First-principles data

2H-CuYO2 (space group P6_3/mmc); r²SCAN+U; atomic volume: 15 Å³/atom
NbTiC (space group R3m); r2SCAN; atomic volume: 14 Å³/atom
InSeS2 (space group P1); LDA; atomic volume: 24 Å³/atom
Mo3V3Ge2Si (space group P-62m); r²SCAN+SOC; atomic volume: 14 Å³/atom
Pt2NiAuAl6 (space group P3m1); EAM (force field); atomic volume: 17 Å³/atom
AlPdZrLi (space group F-43m); r2SCAN; atomic volume: 16 Å³/atom
Ti4SiBi2 (space group I4/mcm); r2SCAN; atomic volume: 20 Å³/atom
Ca2CrRe2O12 (space group P21); r2SCAN; atomic volume: 17 Å³/atom
Ca2Cu4SeS3 (space group Cm); LDA; atomic volume: 17 Å³/atom
Nb2O2IBr3 (space group P1), +3% uniaxial strain along [010]; HSE06+D3(BJ); atomic volume: 23 Å³/atom
In2Ba (space group Imma); HSE06; atomic volume: 33 Å³/atom
silver zinc tin sulfide (Ag2ZnSnS4) (space group I-42m), +1% biaxial strain in the (001) plane; WC; atomic volume: 23 Å³/atom